compound  space group  case  theory  volume [Å³/atom]
lanthanum aluminum telluride La2AlTe  Cmcm  -  r²SCAN+rVV10  32.1
CaPuF6  R-3m  -  r²SCAN+U  21.5
Ti5Rh6Ga  Immm  -  r²SCAN  14.5
intermetallic HfPdGa2  P4/mmm  -  GGA-PBEsol  16.1
Hg2SnTe2Se2  P2  at 6 GPa  GGA-PBEsol  27.1
Sc2FeRuIn2  Amm2  +2.4% uniaxial strain along [100]  LDA  16.9
francium europium indium iodide Fr2EuInI6  Fm-3m  -  r²SCAN+rVV10  47.9
Sr2Cu2TeSF2  P4mm  -  r²SCAN  18.8
Sc3Rh3Ge2As  P-62m  -  r²SCAN  16.4
platinum gold boride Pt2AuB  R-3m  -  r²SCAN  14.5
HfZr4Se5Te5  P3m1  -  rev-vdW-DF2  27.5
TiC8  P6/mmm  -  r²SCAN  8.9
BeMg3Te3S  Cm  -  r²SCAN  27.9
Ag2GeSn  P4/mmm  -  r²SCAN  19.8
vanadium platinum nitride V3PtN  Pmmm  -  GGA-PBEsol  11.7
Lu5Sn3O  P63/mcm  -  r²SCAN+rVV10  22.1